Computed values

LiGaO2 (I41/amd, no. 141) / HSE06 / cell volume V: 138.2 Å³ / number of formula units Z: 4 / volume per atom: 8.640 Å³
ZrPd3 (I4/mmm, no. 139) / AM05 / unit cell volume (8 atoms): 125.7 Å³
TaMo2Si6 (C2/m, no. 12) / GGA-PBEsol / unit cell volume: 246.0 Å³ / number of atoms in the cell: 18
PbNi2F6 (Fm-3m, no. 225) / GGA-PBE / conventional cell volume (36 atoms): 508.0 Å³
Ba2MnTaO6 (I4/mmm, no. 139) / PBE+U / cell volume V (20 atoms): 274.4 Å³
Cr3Fe2Co2 (Cm) / PET-OMat-S (machine-learned potential) / unit-cell volume: 158.1 Å³ / number of atoms in the cell: 14 / volume per atom: 11.29 Å³
HfTe2 (Fd-3m) / CHGNet 0.3.0 (machine-learned potential) / volume of the unit cell (Z = 16): 1599 Å³ / volume per atom: 33.32 Å³
MgZnO2 (P-4m2) / r2SCAN+D3(BJ) / unit cell volume (4 atoms): 46.71 Å³
Ca2PI (R-3m, no. 166) / GGA-PBEsol / volume of the conventional unit cell (hexagonal axes): 343.6 Å³ / number of atoms in the cell: 12 / volume per atom: 28.63 Å³
ScAsS (Pnma, no. 62) / r2SCAN+rVV10 / cell volume: 216.2 Å³ / number of atoms in the cell: 12
K2CaMgP2 (Ibam, no. 72) / r2SCAN+rVV10 / conventional cell volume: 664.3 Å³ / number of formula units Z: 4 / volume per atom: 27.68 Å³
Ni3SnGe2 (Immm, no. 71) / r²SCAN / unit cell volume (Z = 4): 354.2 Å³
ordered Ga0.25Al0.75N (P-43m, no. 215) / GGA-PBE / unit cell volume (8 atoms): 87.37 Å³
Y3Cu4Zn2 (C2/m, no. 12) / r²SCAN / unit cell volume (18 atoms): 334.4 Å³
W3Ni (P4/nmm, no. 129) / r²SCAN / cell volume V: 116.5 Å³ / number of formula units Z: 2
MgHfPtZn (P42/mmc) / r²SCAN / conventional cell volume: 136.0 Å³ / number of formula units Z: 2
WB4 (Immm, no. 71) / r²SCAN / unit cell volume: 85.50 Å³ / number of formula units Z: 2
Ti2MoPt (P4/mmm, no. 123) / GGA-PBEsol / unit-cell volume: 60.97 Å³ / number of atoms in the cell: 4
MgZn5O6 (C2/m, no. 12) / r²SCAN / unit cell volume (24 atoms): 231.6 Å³ / volume per atom: 9.650 Å³
La6CoRu2Au (R3, no. 146) / r²SCAN / volume of the unit cell (hexagonal axes): 880.8 Å³ / number of atoms in the cell: 30
BN (P-6m2, no. 187) / GFN1-xTB (tight binding) / unit-cell volume (4 atoms): 37.04 Å³
ordered MgGe0.5Si0.5N2 (I-4, no. 82) / GGA-PBE / unit cell volume (16 atoms): 183.7 Å³
TiMo4N3 (Cmcm, no. 63) / r²SCAN / volume of the conventional unit cell (Z = 4): 365.4 Å³
ordered Sn0.5Ge0.5O2 (Cc, no. 9) / MACE-MPA-0 (machine-learned potential) / conventional cell volume: 562.5 Å³ / number of atoms in the cell: 24